Computed values

Ta3Nb5 (space group Im-3m) by HSE12+SOC => unit cell volume 287.4 Å³, number of formula units Z 2
tetragonal NbTaSe (space group #129) by r2SCAN+D4 => volume of the unit cell (6 atoms) 114.1 Å³, volume per atom 19.02 Å³
trigonal HgPbSe2 (space group #156) by rVV10 => unit cell volume 141.2 Å³, number of atoms in the cell 4
hexagonal NaIF2 (space group #194) by DFT (PBEsol) => cell volume 166.4 Å³, number of atoms in the cell 8
SrZnTl (space group P63/mmc) by DFT (r2SCAN) => unit cell volume (6 atoms) 165.4 Å³
tetragonal AlCs8O4 (space group #121) by DFT (r2SCAN) => volume of the conventional unit cell 1377 Å³, number of atoms in the cell 26
monoclinic MoW3SO7 (space group #6) by HSE06+D3(BJ) => unit cell volume (Z = 1) 142.6 Å³
rhombohedral GaYF6 (space group #148) by PET-MAD-S 1.6 (machine-learned potential) => unit cell volume (hexagonal axes, 24 atoms) 349.6 Å³
trigonal Ga3AuSc2 (space group #156) by PET-OMAD-S (machine-learned potential) => unit cell volume (Z = 1) 106.8 Å³
hexagonal InCoY3S7 (space group #173) by SevenNet-0 (machine-learned potential) => cell volume V 508.9 Å³, number of atoms in the cell 24
orthorhombic BrF (space group #36) by r2SCAN+rVV10 => unit cell volume 178.9 Å³, number of atoms in the cell 8, volume per atom 22.36 Å³
orthorhombic AlZnNOF6 (space group #62) by r2SCAN+rVV10 => unit cell volume 465.6 Å³, number of formula units Z 4
hexagonal HfSiC2 (space group #186) by DFT (PBEsol) => unit-cell volume (Z = 2) 103.8 Å³
monoclinic Pb2Si3C3 (space group #6) by hybrid DFT (HSE06) => unit cell volume (8 atoms) 128.9 Å³, volume per atom 16.11 Å³
hexagonal TiMoN2 (space group #187) by DFT (r2SCAN) => cell volume V 39.03 Å³, number of atoms in the cell 4, volume per atom 9.757 Å³
cubic MoV (space group #221) by PET-OMat-S (machine-learned potential) => unit cell volume 28.94 Å³, number of formula units Z 1
Ba4O3 (space group R-3m) by r2SCAN+rVV10 => volume of the unit cell (hexagonal axes, 21 atoms) 541.0 Å³, volume per atom 25.76 Å³
rhombohedral AuScTe2 (space group #160) by rMS-RPBEl => unit cell volume (hexagonal axes, Z = 3) 351.9 Å³
Sc2AlN3 (space group P-3m1) by PET-OMAD-S (machine-learned potential) => unit-cell volume (12 atoms) 145.3 Å³
MgCu2SiTe3Se (space group Cm) by r2SCAN0 => conventional cell volume (16 atoms) 418.6 Å³, volume per atom 26.16 Å³
RbCu2Br3 (space group Cmcm) by DFT (r2SCAN) => unit cell volume 683.0 Å³, number of formula units Z 4
orthorhombic YAsO3 (space group #62) by hybrid DFT (HSE06) => unit cell volume (20 atoms) 276.0 Å³
hexagonal AlY6Te2 (space group #189) by r2SCAN+rVV10 => unit cell volume 249.8 Å³, number of atoms in the cell 9
wurtzite BP by PBE+D3 => cell volume V (4 atoms) 46.25 Å³